DFT results

1. vanadium cobalt nickel silicide VCo2Ni6Si2 (Immm), double counting: fixed, bands: pbesol, kelvin: 600: PBEsol+DMFT at 600 K with a fixed double counting magnetic ions' share of the states at the poorer edge of the gap by DMFT, taken as 0 if there is no gap or a wide band sets it 0.00 %
2. Ba6ON2F3 (C2/m): r²SCAN reflectance (450 nm) 15 %, reflectance (550 nm) 12 %, reflectance (633 nm) 10 %, reflectance (650 nm) 9 %
3. Sr2RhPtGa4 intermetallic (Amm2): r²SCAN mean Bader basin volume (Sr) 19.7 Å³, mean Bader basin volume (Rh) 23.2 Å³, mean Bader basin volume (Pt) 26.4 Å³, mean Bader basin volume (Ga) 20.8 Å³
4. BaGeV2O8 (P-3): r²SCAN field gradient Vzz (Ba) -7.72 ×10²¹ V/m², field gradient's asymmetry (Ba) 0.00, quadrupole coupling size (Ba) 44.1 MHz, highest NQR line (Ba) 22.0 MHz, field gradient Vzz (Ge) -0.99 ×10²¹ V/m², field gradient's asymmetry (Ge) 0.00
5. Mg2Ni2Al intermetallic (C2/c): r²SCAN interband ε2 (3 eV) 12, interband ε2 (5 eV) 4.8
6. NiAs-type PtSn (P6_3/mmc), Mn dopant on a Pt site (Mn_Pt), with 25% manganese: HSE density of states within about 0.4 eV of the Fermi level 0.347 states/eV per atom, spin polarisation near the Fermi level 1.46 %, net spin moment of the cell 4.01 μB, largest spin moment on one atom 4.304 μB
7. As2Se3 (P-31c): r2SCAN+rVV10 resistivity times mean free path along worst axis 421 ×10⁻¹⁶ Ω m²
8. TiVW2 (F-43m): r²SCAN electrons per atom (filled shells, Ti 3d) 2.9, band centre from the Fermi level (filled shells, Ti 3d) -1.67 eV, electrons per atom (filled shells, V 3d) 3.9, band centre from the Fermi level (filled shells, V 3d) -1.59 eV, electrons per atom (filled shells, W 5d) 5.1, band centre from the Fermi level (filled shells, W 5d) -2.29 eV
9. europium americium molybdenum oxide Eu2AmMoO6 (P-1): r2SCAN+U mean Bader charge (Eu) 1.78 e, mean Bader charge (Am) 2.07 e, mean Bader charge (Mo) 2.31 e, mean Bader charge (O) -1.32 e
10. titanium iridium antimonide Ti6IrSb (Pm-3): GGA-PBEsol energy of formation -0.51 eV per atom
11. ZrCoZn5 intermetallic (P4/mmm): PBEsol+DMFT largest lasting moment of a d shell in the paramagnet 0.348 μB, largest instantaneous moment of a d shell 1.348 μB, mass enhancement of the quasiparticles 1.285
12. lanthanum yttrium scandium selenide La2YScSe6 (P2_1/c): r2SCAN + spin-orbit coupling r2SCAN gap with the coupling 1.79 eV
13. cesium scandium neptunium telluride Cs2Sc2NpTe6 (C2/m): r2SCAN+rVV10 calculated band gap 0.90 eV
14. radium cobalt tantalum oxide Ra3CoTa2O9 (P-3m1): r2SCAN+U electrons per atom (filled shells, Co 3d) 7.2, band centre from the valence band top (filled shells, Co 3d) -2.59 eV, electrons per atom (filled shells, Ta 5d) 2.5, band centre from the valence band top (filled shells, Ta 5d) -3.47 eV, electrons per atom (filled shells, O 2p) 5.1, band centre from the valence band top (filled shells, O 2p) -2.14 eV
15. Ti2AuAl3 intermetallic (R-3m): r²SCAN elastic constant (C11) 222 GPa, elastic constant (C12) 50.1 GPa, elastic constant (C13) 88.3 GPa, elastic constant (C33) 270 GPa, elastic constant (C44) 87.0 GPa, elastic constant (C14) -5.9 GPa
16. calcium nitride Ca3N2 (P-3m1): r²SCAN energy above hull 87 meV/atom, cohesive energy 4.03 eV/atom, density 2.87 g/cm³ [experiment: Ca3N2 (hexagonal): density = 2.63 g/cm³ (290 K)]